Calculations on electron carriers in LaBi3S6 [P21/m] with HSE06 + spin-orbit coupling yield a Seebeck coefficient at 300 K (doping 1e+18 per cm³) of -488 μV/K, a Seebeck coefficient at 300 K (doping 1e+19 per cm³) of -296 μV/K and a Seebeck coefficient at 300 K (doping 1e+20 per cm³) of -135 μV/K.
With r²SCAN, we obtain for Fe3Ni2 [P-3m1] a formation energy of 0.20 eV per atom.
With r2SCAN shifted to the HSE06 gap, we obtain for Rb2Hg(HF2)F4 [C2/m] a refractive index at long wavelengths of 1.60, an electronic permittivity of 2.56, a refractive index at 589 nm of 1.66, a birefringence at long wavelengths of 0.193, a birefringence at 589 nm of 0.264 and an onset of direct absorption at 1 per μm of 2.40 eV.
With LDA, we obtain for ZrB12 [Fm-3m] a formation energy of -0.23 eV per atom.
With r2SCAN+rVV10, we obtain for ZnRe2O8·4H2O [P-1] an energy above hull of 0.0 meV/atom, a cohesive energy of 4.47 eV/atom, a density of 4.21 g/cm³ and a formation energy with spin-orbit coupling of -1.397 eV/atom. In the lab, Zn(ReO4)2(H2O)4 (phase not stated) shows a density of 3.75 g/cm³.
Calculations on Na(110) on BeAl2O4(100) (olivine structure) with r2SCAN+rVV10 with HSE06 band edges yield an electron barrier of 4.46 eV.
Calculations on 1L SnSe2 contacted by PdTe2 with r2SCAN+rVV10 yield a unrelaxed work of separation of 0.282 J/m², a spacing of 3.315 Å, a work function of the contact of 4.798 eV and a change of vacuum level on adding the sheet of 0.465 eV.
With r²SCAN, we obtain for TiCo6P4 [P-6m2] a nearest neighbours (Co–P) of 2.14 Å and a nearest neighbours (Ti–P) of 2.67 Å.
Calculations on the (10-11) surface of ilmenite-type ZnTiO3 [R-3] (8.4 Å film) with r²SCAN yield a surface electron affinity of 3.79 eV.
Calculations on Nb2Pt [I4/mcm] (at p = 12 GPa) with HSE yield a lowest optical phonon at the zone centre (negative if imaginary) of 96.78 cm⁻¹.
With LDA (VWN), we obtain for RbCsMgBr3Cl [Imm2] (remark: doubtful: it includes the strain energy of another functional's geometry) an energy of mixing from RbCsMgCl4 and RbCsMgBr4 in the I4mm structure of -8.969 meV/atom.
With r2SCAN+rVV10, we obtain for glassy Si15Sb15Se70 (at.%) (remark: a learned potential made the glass) a harmonic heat capacity (500 K) of 0.312 J/(g K) and a harmonic heat capacity (600 K) of 0.315 J/(g K).